{"compound": "hexagonal tungsten trioxide", "space_group": "No. 191", "method": "HSE06 + SOC", "intrinsic thermopower at 900 K with a scattering rate proportional to the density of states [uV/K]": -960}
{"compound": "BaSrTe4", "space_group": "No. 125", "method": "HSE06 + SOC", "intrinsic thermopower at 600 K with a scattering rate proportional to the density of states [uV/K]": 691, "intrinsic thermopower at 900 K with a scattering rate proportional to the density of states [uV/K]": 482}
{"compound": "Sr4As2O", "space_group": "No. 139", "method": "HSE06 + SOC", "intrinsic thermopower at 900 K with a scattering rate proportional to the density of states [uV/K]": -935}
{"compound": "B2 ZrZn", "method": "r2SCAN + SOC", "remark": "The undoped crystal's own electrons and holes change the coefficient by 10 μV/K or more up to 10²¹ per cm³ at 300 K, up to 10²¹ at 600 K and up to 10²¹ at 900 K, and the second set's often at heavier doping and lower temperature too. Those values hang on the overlap, and on giving electrons and holes the same relaxation time. HSE06 gives these bands no gap", "intrinsic thermopower at 300 K with a scattering rate proportional to the density of states [uV/K]": -7, "intrinsic thermopower at 600 K with a scattering rate proportional to the density of states [uV/K]": -10, "intrinsic thermopower at 900 K with a scattering rate proportional to the density of states [uV/K]": -9}
{"compound": "In2Sn3S7", "space_group": "No. 11", "method": "r2SCAN + SOC", "remark": "The undoped crystal's own electrons and holes change the coefficient by 10 μV/K or more up to 10¹⁸ per cm³ at 600 K and up to 10¹⁹ at 900 K, and the second set's often at heavier doping and lower temperature too. Those values hang on the gap, and on giving electrons and holes the same relaxation time. r2SCAN usually makes a gap too narrow. HSE06 gives these bands a gap of 1.02 eV", "intrinsic thermopower at 600 K with a scattering rate proportional to the density of states [uV/K]": 35, "intrinsic thermopower at 900 K with a scattering rate proportional to the density of states [uV/K]": 82}
{"compound": "SrSnOTe", "space_group": "No. 62", "method": "HSE06 + SOC", "intrinsic thermopower at 900 K with a scattering rate proportional to the density of states [uV/K]": 606}
{"compound": "In2HfS3", "space_group": "No. 11", "method": "HSE06 + SOC", "intrinsic thermopower at 300 K with a scattering rate proportional to the density of states [uV/K]": -20, "intrinsic thermopower at 600 K with a scattering rate proportional to the density of states [uV/K]": -5, "intrinsic thermopower at 900 K with a scattering rate proportional to the density of states [uV/K]": 5}
{"compound": "tellurium", "space_group": "No. 148", "method": "r2SCAN + SOC", "remark": "The undoped crystal's own electrons and holes change the coefficient by 10 μV/K or more up to 10¹⁸ per cm³ at 600 K and up to 10²⁰ at 900 K, and the second set's often at heavier doping and lower temperature too. Those values hang on the gap, and on giving electrons and holes the same relaxation time. r2SCAN usually makes a gap too narrow. HSE06 gives these bands a gap of 0.77 eV", "intrinsic thermopower at 300 K with a scattering rate proportional to the density of states [uV/K]": -283, "intrinsic thermopower at 600 K with a scattering rate proportional to the density of states [uV/K]": -90, "intrinsic thermopower at 900 K with a scattering rate proportional to the density of states [uV/K]": -12}
{"compound": "MgHg3Te4", "space_group": "No. 215", "method": "r2SCAN + SOC", "remark": "The undoped crystal's own electrons and holes change the coefficient by 10 μV/K or more up to 10¹⁸ per cm³ at 300 K, up to 10¹⁹ at 600 K and up to 10¹⁹ at 900 K, and the second set's often at heavier doping and lower temperature too. Those values, of which some even have their sign reversed, hang on the gap, and on giving electrons and holes the same relaxation time. r2SCAN usually makes a gap too narrow. HSE06 gives these bands a gap of 0.48 eV", "intrinsic thermopower at 300 K with a scattering rate proportional to the density of states [uV/K]": -209, "intrinsic thermopower at 600 K with a scattering rate proportional to the density of states [uV/K]": -99, "intrinsic thermopower at 900 K with a scattering rate proportional to the density of states [uV/K]": -72}
{"compound": "Cu2SiS3", "space_group": "Imm2", "method": "r2SCAN + SOC", "remark": "The undoped crystal's own electrons and holes change the coefficient by 10 μV/K or more up to 10¹⁹ per cm³ at 600 K and up to 10²⁰ at 900 K, and the second set's often at heavier doping and lower temperature too. Those values, of which some even have their sign reversed, hang on the gap, and on giving electrons and holes the same relaxation time. r2SCAN usually makes a gap too narrow. HSE06 gives these bands a gap of 1.14 eV", "intrinsic thermopower at 300 K with a scattering rate proportional to the density of states [uV/K]": -565, "intrinsic thermopower at 600 K with a scattering rate proportional to the density of states [uV/K]": -296, "intrinsic thermopower at 900 K with a scattering rate proportional to the density of states [uV/K]": -218}
{"compound": "wurtzite indium phosphide", "space_group": "No. 186", "method": "r2SCAN + SOC", "intrinsic thermopower at 600 K with a scattering rate proportional to the density of states [uV/K]": -945, "intrinsic thermopower at 900 K with a scattering rate proportional to the density of states [uV/K]": -622}
{"compound": "Pd3Ga7", "space_group": "No. 229", "method": "HSE06 + SOC", "intrinsic thermopower at 300 K with a scattering rate proportional to the density of states [uV/K]": -8, "intrinsic thermopower at 600 K with a scattering rate proportional to the density of states [uV/K]": -14, "intrinsic thermopower at 900 K with a scattering rate proportional to the density of states [uV/K]": -18}
{"compound": "ErAs", "space_group": "Fm-3m", "method": "HSE06 hybrid DFT", "intrinsic thermopower at 300 K with a scattering rate proportional to the density of states [uV/K]": -4, "intrinsic thermopower at 600 K with a scattering rate proportional to the density of states [uV/K]": -7, "intrinsic thermopower at 900 K with a scattering rate proportional to the density of states [uV/K]": -9}
{"compound": "BaSrGe", "space_group": "No. 62", "method": "HSE06 + SOC", "intrinsic thermopower at 300 K with a scattering rate proportional to the density of states [uV/K]": -395, "intrinsic thermopower at 600 K with a scattering rate proportional to the density of states [uV/K]": -225, "intrinsic thermopower at 900 K with a scattering rate proportional to the density of states [uV/K]": -172}
{"compound": "CuHg2AlSe4", "space_group": "I-4", "method": "HSE06 + SOC", "intrinsic thermopower at 600 K with a scattering rate proportional to the density of states [uV/K]": -666, "intrinsic thermopower at 900 K with a scattering rate proportional to the density of states [uV/K]": -430}
{"compound": "LaCuZnP2", "space_group": "No. 156", "method": "HSE06 + SOC", "intrinsic thermopower at 300 K with a scattering rate proportional to the density of states [uV/K]": 230, "intrinsic thermopower at 600 K with a scattering rate proportional to the density of states [uV/K]": 64, "intrinsic thermopower at 900 K with a scattering rate proportional to the density of states [uV/K]": 26}